Task: estimate the GGA-PBEsol result for Al<sub>4</sub>PAs<sub>2</sub>Sb in Cm.
Answer: volume of the unit cell 379.8 Å³, number of formula units Z 2 and volume per atom 23.74 Å³

Task: estimate the r2SCANh result for CdSr<sub>4</sub>S<sub>5</sub> in I4/mmm.
Answer: volume of the unit cell 522.9 Å³ and number of formula units Z 2

Q: What does GGA-PBEsol give for InCsF<sub>3</sub> in Fm-3m?
A: The volume of the unit cell (Z = 8) is 814.3 Å³.

Q: What does r²SCAN give for SnRhTiLi in F-43m?
A: The volume of the unit cell (Z = 4) is 245.7 Å³ and the volume per atom is 15.35 Å³.

Q: What does HISS give for NbAg2 in Immm?
A: The volume of the unit cell is 102.8 Å³ and the number of atoms in the cell is 6.

Task: estimate the HSE06+D3 result for C<sub>4</sub>H<sub>9</sub>NO<sub>3</sub> in P2<sub>1</sub>2<sub>1</sub>2<sub>1</sub>.
Answer: volume of the unit cell (Z = 4) 525.0 Å³

Q: What does r2SCAN+U give for ilmenite-type MnZnO<sub>3</sub>?
A: The volume of the unit cell (hexagonal axes, Z = 6) is 293.1 Å³ and the volume per atom is 9.770 Å³.

Q: What does r²SCAN give for Be<sub>7</sub>GeN<sub>6</sub> in C222?
A: The volume of the unit cell is 206.6 Å³ and the number of formula units Z is 2.